Simulation summary

At the r2SCAN+rVV10 level, MgMoN2(10-12) (P63/mmc)/InAs(100) (F-43m) shows a shortest distance across of 1.83 Å.
According to r2SCAN, Cu2CdSiSe4(001) (I-42m) (top layer half a layer of Cu, then 2 Se, from the bulk band edges) has a surface ionization energy of 4.82 eV.
At the r2SCAN level, CdSnZn2Te4 (C2/m) ((010) biaxial strain, ε_∥ = +3%, ε_⊥ = 0) shows a density of states within about 0.2 eV of the Fermi level of 0.148 states/eV per atom and a mean in-plane stress, positive in tension of 3.168 GPa.
At the r2SCAN level, Sc2TiPd9 (P4/mmm) shows a reflectance (450 nm) of 62 %, a reflectance (550 nm) of 56 %, a reflectance (633 nm) of 59 % and a reflectance (650 nm) of 60 %.